When antiperovskite Sr3PbO (Pm-3m) ((110) in-plane biaxial strain of +1%) is calculated with PBEsol, the lowest optical phonon at the zone centre (negative if imaginary) is 63.84 cm⁻¹.
We ran PET-MAD-S 1.6 (machine-learned potential) on tetragonal KGaF4 (P4/mmm) and found that its lowest optical phonon at the zone centre (negative if imaginary) is 52.45 cm⁻¹.
When tetragonal Sr2CdO3 (I4/mmm) (at 8 GPa) is calculated with PBEsol (remark: doubtful), the lowest optical phonon at the zone centre (negative if imaginary) is 90.23 cm⁻¹.
We ran HSE06 on tetragonal ScRhNi2 (P4/mmm) (remark: doubtful: it relaxed to a cell whose proportions differ from the given one's by over 8%) and found that its lowest optical phonon at the zone centre (negative if imaginary) is 152.9 cm⁻¹.
When trigonal SrSbAsO6 (P312) is calculated with MACE-MPA-0 (machine-learned potential), the lowest optical phonon at the zone centre (negative if imaginary) is 118.2 cm⁻¹.
When monoclinic Ag2PbSiS2Se2 (C2) is calculated with PET-MAD-S 1.6 (machine-learned potential), the lowest optical phonon at the zone centre (negative if imaginary) is 28.79 cm⁻¹.
When tetragonal CaZr2Ir2 (I4/mmm) ((001) in-plane biaxial strain of +1.5%) is calculated with PBEsol, the lowest optical phonon at the zone centre (negative if imaginary) is 97.56 cm⁻¹.
We ran PET-OMat-S (machine-learned potential) on trigonal ordered CdBe2Se1.5Te1.5 (P3m1) and found that its lowest optical phonon at the zone centre (negative if imaginary) is 25.93 cm⁻¹.
When tetragonal Ag2HgSiO4 (I-42m) is calculated with SevenNet-0 (machine-learned potential), the lowest optical phonon at the zone centre (negative if imaginary) is 15.70 cm⁻¹.
We ran optPBE-vdW on tetragonal Ca2HFCl2 (P-4m2) and found that its lowest optical phonon at the zone centre (negative if imaginary) is 137.5 cm⁻¹.
When TiRu5 (Cmmm) is calculated with MACE-MPA-0 (machine-learned potential), the lowest optical phonon at the zone centre (negative if imaginary) is 70.10 cm⁻¹.
When trigonal In2AlAs2Sb (P3m1) is calculated with r2SCAN, the lowest optical phonon at the zone centre (negative if imaginary) is 37.25 cm⁻¹.
We ran PET-OMAD-S (machine-learned potential) on rhombohedral SnCd4Se2Te3 (R3m) and found that its lowest optical phonon at the zone centre (negative if imaginary) is 31.38 cm⁻¹.
We ran r2SCAN on zinc-blende BP ((110) in-plane biaxial strain of -2%) and found that its lowest optical phonon at the zone centre (negative if imaginary) is 834.0 cm⁻¹, its mean lattice thermal conductivity at 300 K is 569.7 W/(m K) and its mean lattice thermal conductivity at 300 K with a single isotope of each element is 643.6 W/(m K). Experimentally, unstrained BP (F-43m) has a thermal conductivity of 490 W/(m K).
We ran HSE06 on wolframite NiWO4 ((100) in-plane biaxial strain of +1.5%) (remark: not the ground state) and found that its lowest optical phonon at the zone centre (negative if imaginary) is 89.92 cm⁻¹.
When L12 TiIr3 (Pm-3m) is calculated with r2SCAN, the lowest optical phonon at the zone centre (negative if imaginary) is 129.7 cm⁻¹, the electron-phonon coupling constant λ is 0.436 and the electrons' mean free path at 300 K is 7.532 nm.
When Cd6SeTe5 (P-4m2) is calculated with PBEsol, the lowest optical phonon at the zone centre (negative if imaginary) is 26.36 cm⁻¹.
When tetragonal Cs2SrF4 (I4/mmm) is calculated with HSE06, the lowest optical phonon at the zone centre (negative if imaginary) is 28.17 cm⁻¹.
When monoclinic LuCuSnS3 (P2_1/m) is calculated with r2SCAN, the lowest optical phonon at the zone centre (negative if imaginary) is 45.49 cm⁻¹, the mean electronic relative permittivity is 8.462 and the long-wavelength refractive index (mean over directions) is 2.909.
We ran r2SCAN on SnSe2 (I-42d) (-4.5% uniaxial strain along [110]) and found that its lowest optical phonon at the zone centre (negative if imaginary) is 41.55 cm⁻¹.
We ran PBEsol on NbNiPt (C2/c) and found that its lowest optical phonon at the zone centre (negative if imaginary) is 89.96 cm⁻¹.
When rhombohedral ordered BeMgSe1.5Te0.5 (R3m) (uniaxial [1-100] strain of +2%) is calculated with PBEsol, the lowest optical phonon at the zone centre (negative if imaginary) is 21.57 cm⁻¹.
When monoclinic Zn5NiO6 (C2/m) (applied [100]–[010] shear of +1.5%) is calculated with PBEsol, the lowest optical phonon at the zone centre (negative if imaginary) is 133.5 cm⁻¹.
When rhombohedral K3Ag3As2 (R-3m) is calculated with PBEsol, the lowest optical phonon at the zone centre (negative if imaginary) is 65.06 cm⁻¹.